crystal & space group & system & theory & median free path (heat carriers) [nm] & median speed (heat carriers) [km/s] & median lifetime (heat carriers) [ps] \\
\hline
PdAuF5 & P-1 & temperature: 300 K & r²SCAN & 8.9 & 2.1 & 4.1 \\